Computed values

At the r²SCANh level, NaZnAlN₂ (P3m1, #156) shows a calculated electronic band gap of 1.77 eV.

At the PBEsol+D3 level, Al3SbAs2 (I-4m2) shows a calculated electronic band gap of 1.15 eV.

At the DFT (LDA) level, ordered Hf₀.₂₅Ti₀.₇₅B₂ (P6/mmm, #191) shows a calculated electronic band gap of 0.00 eV.

According to HSE06@PBE, rock-salt LiCl (Fm-3m, #225) has a calculated electronic band gap of 7.88 eV. Experiment gives LiCl (Fm-3m) a band gap of 9.4 eV (NaCl structure).

At the DFT-r2SCAN level, Ti3NiAl5 (Imma) shows a calculated electronic band gap of 0.00 eV.

According to DFT-HSE06, natroxalate (Na₂C₂O₄) has a calculated electronic band gap of 5.19 eV.

At the DFT-HSE06 level, LuRhO₃ perovskite shows a calculated electronic band gap of 2.81 eV. When it is measured, the band gap is 2.2 eV (perovskite, approximate).

At the r²SCAN+rVV10 level, YRh₃Si₂ (Cmmm, #65) shows a calculated electronic band gap of 0.00 eV.

According to DFT-HSE06, RbLu₂F₇ (Imma, #74) has a calculated electronic band gap of 6.91 eV.

At the r²SCAN+U level, LiFeWO₄Cl (P2₁/m, #11) shows a calculated electronic band gap of 2.95 eV.

According to DFT-HSE06, Cu₂CdBr₄ (I-4, #82) has a calculated electronic band gap of 2.34 eV.

According to HSE03, ordered Sc₀.₅Al₀.₅N (P4/nmm, #129) (+0.8% (001) biaxial strain) has a calculated electronic band gap of 1.07 eV.